Formula, Space group, Case, Method, Remark, Result
Ba3Sr12La, P4/mmm, -, r2SCAN meta-GGA, -, logarithmic volume derivative of the magnetic moment 1.06; bulk modulus under hydrostatic loading 10.9 GPa
SnSbP, #8, -, r2SCAN+rVV10, -, "ε″ (interband, 3 eV) 18; ε″ (interband, 5 eV) 6.9"
BaSiP₂O₈, #12, -, HSE06 hybrid DFT, -, smallest first-neighbour distance of barium 2.767 Å; largest Ba–ligand distance in the first coordination shell 2.976 Å
Ru2PdPt9, P4/mmm, -, r2SCAN meta-GGA, -, partial DOS of Ru 4d states at E_F per eV and Ru atom 1.17; partial DOS of Pd 4d states at E_F per eV and Pd atom 1.14; partial DOS of Pt 5d states at E_F per eV and Pt atom 1.15
Y3Mg7Ir4, C2/m, -, r2SCAN meta-GGA, -, electronic density of states at the Fermi level N(E_F) 0.42 per eV per atom
MgBe₂S₃, #9, "vacancy on the S sublattice, Wyck. 4a, frac. coords. 0.36 0.23 0.63", r2SCAN with HSE06 band edges, further charges may be stable, number of unpaired electrons in the +2 charge state 0.00; number of unpaired electrons in the +1 charge state 1; number of unpaired electrons in the 0 charge state 0.00
VMoSi₄, #67, -, r2SCAN meta-GGA, -, mass density 5.527 g/cm³; mean distance to the closest neighbouring atom 2.554 Å; unit-cell edge length a 4.475 Å; b lattice parameter 7.792 Å; c 8.933 Å; mean interatomic distance between silicon and its 10 nearest neighbouring atoms 2.589 Å
Ti₁₀Ga₃Sb₃, #189, (10-12)-oriented surface, r2SCAN meta-GGA, -, surface energy per unit area 1.61 J m⁻²
CsPbScCl₆, #149, -, HSE06 hybrid DFT, -, theoretical minimum direct band gap 5.01 eV; theoretical energy gap including spin-orbit interaction 4.53 eV; theoretical SOC-corrected minimum direct gap 4.53 eV
HfTiWSn, #99, -, GGA-PBEsol, -, mean density of states in a window of roughly ±0.2 eV centred on E_F 0.541 states/eV per atom; mean carrier speed at the Fermi energy 3.429 10⁵ m/s; modulus of rigidity (Hill average) 60.79 GPa; isotropic Young's modulus in the Voigt–Reuss–Hill (VRH) scheme 161.3 GPa; C11 214.7 GPa; C12 136.5 GPa
La₂Cu₂O₂SeS, #99, -, r2SCAN meta-GGA, -, "maximum thickness-shear electromechanical coupling coefficient k² 0.3 %; max. e31,f (clamped film) 0.10 C/m²; (e_31,f²/ε)_max 0.06 GPa"
TiCo₄Pt, #216, "-1.5% (111) biaxial strain, out-of-plane dimension fixed", OFR2, doubtful, mean density of states in a window of roughly ±0.2 eV centred on E_F 1.335 states/eV per atom; spin polarization P close to the Fermi level -71.37 %; max. atomic spin moment m_s 1.498 μB
La₆SbAs₃S₂, #12, -, r2SCAN+rVV10, -, G 42.2 GPa; Young's modulus (Y) 106 GPa; Poisson's ratio (μ) 0.26; mass density 5.94 g/cm³; bulk modulus under hydrostatic loading 72.4 GPa; universal anisotropic index 1.2
hexagonal ZnS, -, -, r2SCAN meta-GGA, -, electron Fröhlich coupling constant 0.534; E_b (electron polaron) 23 meV; m*_pol (electron) 0.22 m0; Fröhlich electron-phonon coupling parameter for holes 1.11; h⁺ polaron binding energy 48 meV; polaron mass for holes 1.2 m0
alpha-TiAu, -, for T = 600 K, r2SCAN meta-GGA, -, frequency ω at which the normalized cumulative κ_L reaches 50% 55 cm^-1; frequency ω at which the normalized cumulative κ_L reaches 90% 201 cm^-1
CrV(PO₄)₂F₂, #2, -, r2SCAN+U, -, mean onsite force constant of the chromium atoms 369 N/m; mean onsite force constant of the vanadium atoms 505 N/m; mean onsite force constant of the phosphorus atoms 925 N/m; mean onsite force constant of the oxygen atoms 352 N/m; mean onsite force constant of the fluorine atoms 148 N/m